According to r2SCAN meta-GGA, orthorhombic HfNi5RuZn [Amm2] has a unit cell volume (Z = 2) of 197.9 Å³.
According to DFT (PBE), orthorhombic Mn2HgTe3 [Imm2] (remark: not the ground state) has a unit cell volume (Z = 2) of 401.5 Å³.
At the r2SCAN meta-GGA level, tetragonal Sr2ScHO3 [I4mm] shows a unit cell volume (Z = 2) of 209.9 Å³.
At the r2SCAN meta-GGA level, hexagonal Zr4InC2S [P-6m2] shows a unit cell volume of 135.8 Å³ and a number of atoms in the cell of 8.
At the WC level, CuAu-ordered GaAlN2 shows a unit cell volume of 44.13 Å³ and a number of formula units Z of 1.
According to HSE06+D3, monoclinic Bi3SbSe2Te4 [Pm] has a unit cell volume of 320.9 Å³ and a number of formula units Z of 1.
At the DFT (PBEsol) level, Ta4Rh4As3P [Pm] shows a unit cell volume of 177.3 Å³ and a number of formula units Z of 1.
At the PET-OMAD-S (machine-learned potential) level, In3As2Sb [P3m1] shows a unit cell volume (6 atoms) of 181.9 Å³.
According to r2SCAN meta-GGA, Mn4Co5Ga [P4/mmm] has a unit cell volume of 115.9 Å³ and a number of formula units Z of 1.
According to rev-vdW-DF2, tetragonal RhPd5 [P4/mmm] has a unit cell volume (Z = 1) of 88.36 Å³.
According to HSE06+D3(BJ), CdHgSb4S8 [C2/m] has a unit cell volume of 651.7 Å³ and a number of formula units Z of 2.
According to HSE06 hybrid DFT, monoclinic La7LuCu16O32 [C2] has a unit cell volume (112 atoms) of 1324 Å³.
At the MEAM (force field) level, monoclinic PdNi5 [P2/m] shows a unit cell volume of 70.35 Å³ and a number of atoms in the cell of 6.
At the Stillinger-Weber (force field) level, wurtzite CdS [P63mc] shows a unit cell volume (4 atoms) of 99.33 Å³ and a volume per atom of 24.83 Å³.
According to r2SCAN meta-GGA, monoclinic GeC [Pm] has a unit cell volume of 150.4 Å³ and a number of atoms in the cell of 12.
According to r2SCAN+rVV10, Rb2SmAcTe4 [P2/m] has a unit cell volume of 323.9 Å³ and a number of atoms in the cell of 8.
At the DFT (PBE) level, monoclinic HfMoO5 [C2/c] shows a unit cell volume (Z = 4) of 494.2 Å³.
According to BLYP, cubic EuTiO3 [Pm-3m] has a unit cell volume of 62.35 Å³ and a number of formula units Z of 1.
At the r2SCAN meta-GGA level, monoclinic TiPd8In2 [C2/m] shows a unit cell volume of 346.9 Å³ and a number of atoms in the cell of 22.
At the r2SCAN meta-GGA level, orthorhombic Zr3As2Se [Immm] shows a unit cell volume (Z = 2) of 247.3 Å³.
At the PET-OMAD-S+D3(BJ) (machine-learned potential) level, Sc8AlInN10 [R-3m] shows a unit cell volume (hexagonal axes) of 643.1 Å³, a number of formula units Z of 3 and a volume per atom of 10.72 Å³.
According to r2SCAN meta-GGA, hcp Ag [P63/mmc] has a unit cell volume of 34.68 Å³, a number of atoms in the cell of 2 and a volume per atom of 17.34 Å³.
At the r2SCAN meta-GGA level, hexagonal SrAlGe [P-6m2] shows a unit cell volume of 76.35 Å³ and a number of atoms in the cell of 3.
According to PET-MAD-S 1.6 (machine-learned potential), orthorhombic Sc2Sb2Se3Te3 [Imm2] has a unit cell volume of 568.0 Å³ and a number of formula units Z of 2.